PET-OMat-S (machine-learned potential) predicts that MgHg2BeTe4 (P-4m2) has a bulk modulus B0 of 39 GPa.
r²SCAN predicts that Sr5Si3F (I4/mcm) has a F-site Vzz of 0.69 ×10²¹ V/m² and a F-site field-gradient asymmetry parameter of 0.00.
GGA-PBEsol gives GeZr3C3Sn (Amm2) (on the lattice of GeTa3C3Sn) a lowest Γ-point phonon frequency excluding acoustic modes (imaginary reported as negative) of -44.83 cm-1.
r2SCAN+rVV10 predicts that In2TlBr3 (P2_1/m, No. 11) has an E(VB) − E(VB−1) of 0.04 eV.
r2SCAN+rVV10 predicts that C28H24O4 (P-1, No. 2) has a minimum C–H interatomic distance of 1.08 Å, a minimum C–O interatomic distance of 1.23 Å and a NN C–C separation of 1.37 Å.
HSE gives PuLi8O6 (R-3, No. 148) a calculated E_gap of 3.64 eV.
r²SCAN predicts that Pd6IrBa12 (R-3, No. 148) has a Pd-site Vzz of 4.76 ×10²¹ V/m², a Pd-site field-gradient asymmetry parameter of 0.70, a size of the Pd NMR quadrupolar coupling CQ of 76.0 MHz and a highest Pd NQR frequency of 21.1 MHz.
TASK gives a neutral strontium interstitial in MoSr3O6 (R-3, No. 148) (supercell of 40 atoms) a total spin moment per cell of 1.998 μB and a largest on-site spin moment of 0.855 μB.
r²SCAN predicts that PuYNa2O6 (R3, No. 146) has an effective mass of electrons of 8.30 m_e.
r²SCAN gives Ce2RuZn4 (P4/nmm) a density of states at the Fermi level of 0.70 per eV per atom.
r²SCAN gives Ga4AgPdY2 (Amm2, No. 38) an E_f of -0.69 eV atom⁻¹.
r²SCAN predicts that IrRhMn2Ti2Si2 (P-4m2, No. 115) has a cohesive energy Ec including the spin-orbit interaction of 5.31 eV atom⁻¹.
r²SCAN predicts that RhNiCaP2 (I4/mmm, No. 139) has a volume-specific absorption cross-section σ_abs/V of a small sphere in H₂O (400–700 nm) of 18 μm²/μm³ and a volume-specific absorption cross-section σ_abs/V of a small sphere in H₂O (700–1350 nm) of 5.3 μm²/μm³.
r2SCAN with HSE06 band edges gives a hydrogen interstitial in NbAlBaO5 (C2/c, No. 15) a number of singly occupied orbitals in the +1 charge state of 0.00, a number of singly occupied orbitals in the 0 charge state of 1 and a number of singly occupied orbitals in the -1 charge state of 0.00.
r²SCAN predicts that Rb2LaNb2O7Cl (P4/mmm) has a Rb 4p electron count per atom (filled states) of 6.0, a DOS-weighted average of E − E_VBM over occupied Rb 4p states of -8.98 eV, a La 5d electron count per atom (filled states) of 1.1, a DOS-weighted average of E − E_VBM over occupied La 5d states of -2.75 eV, a La 4f electron count per atom (filled states) of 0.2 and a DOS-weighted average of E − E_VBM over occupied La 4f states of -1.66 eV.
PET-OMAD-S (machine-learned potential) gives MoTi4 (C2/m, No. 12) a lowest Γ-point phonon frequency excluding acoustic modes (imaginary reported as negative) of 107.9 cm-1.
r2SCAN+rVV10 predicts that Ti3N2 (R3m, No. 160) has an E_f of -1.64 eV atom⁻¹.
r²SCAN gives Fe17Th2 (R-3m, No. 166) a bulk modulus B0 of 139 GPa.
r2SCAN+rVV10 gives amorphous C70H30 at 2.675 g/cm³ (remark: a learned potential made the glass; the glass is under strong stress; this method failed its lab check; its conductivities tend to be low) an Allen–Feldman thermal conductivity κAF at room temperature of 2.03 W/mK and a 300 K thermal diffusivity of 1.04 mm²/s.
HSE gives mercury indium sulfide (Fd-3m, No. 227) a calculated E_gap of 1.50 eV. In the lab, it shows a band gap of 2.0 eV (spinel).
r²SCAN gives Mn2SrB6 (Immm, No. 71) a Sr-site Vzz of 9.33 ×10²¹ V/m², a Sr-site field-gradient asymmetry parameter of 0.49, a size of the Sr NMR quadrupolar coupling CQ of 68.8 MHz, a highest Sr NQR frequency of 11.2 MHz, a Mn-site Vzz of -1.83 ×10²¹ V/m² and a Mn-site field-gradient asymmetry parameter of 0.44.
r²SCAN predicts that AlTi7 (Fm-3m, No. 225) has a Ti 3d electron count per atom (filled states) of 2.9, an occupied Ti 3d band center relative to the Fermi level of -1.19 eV, an Al 3p electron count per atom (filled states) of 2.8 and an occupied Al 3p band center relative to the Fermi level of -2.38 eV.
r2SCAN+rVV10 gives BiLa3Sb2 (Immm, No. 71) a mean Bader effective charge QB of La of 1.59 e, a mean Bader effective charge QB of Bi of -1.53 e and a mean Bader effective charge QB of Sb of -1.62 e.
HSE gives VBaNaF6 (P312, No. 149) (biaxial ε∥ = -0.5%, (0001) plane) a perpendicular strain ε⊥ along the (0001) normal of 0.605 %.